Q: What does r2SCAN+rVV10 give for HfTaB4 (P6/mmm)?
A: The unit cell volume is 56.52 Å³, the number of atoms in the cell is 6 and the volume per atom is 9.420 Å³.

Q: What does DFT (r2SCAN) give for Sr3Zn3In2 (Cmcm)?
A: The unit cell volume is 892.5 Å³ and the number of atoms in the cell is 32.

Task: estimate the DFT-PBEsol result for sulvanite Cu3NbS4 (P-43m).
Answer: unit cell volume (8 atoms) 159.4 Å³

Q: What does r2SCAN+U give for NaNi2O4 (Imma)?
A: The unit cell volume is 289.8 Å³ and the number of atoms in the cell is 28.

Task: estimate the DFT (r2SCAN) result for Sc2MgZr3 (Cmcm).
Answer: volume of the conventional unit cell (24 atoms) 567.1 Å³ and volume per atom 23.63 Å³

Q: What does r2SCAN+rVV10 give for TiOsP (P-62m)?
A: The volume of the conventional unit cell is 123.7 Å³ and the number of formula units Z is 3.

Task: estimate the rev-vdW-DF2 result for silicon(IV) bromide (I-42m).
Answer: unit cell volume 337.1 Å³ and number of formula units Z 2

Task: estimate the DFT-PBE result for luzonite-type In3GaAs4 (P-43m).
Answer: conventional cell volume 224.9 Å³ and number of formula units Z 1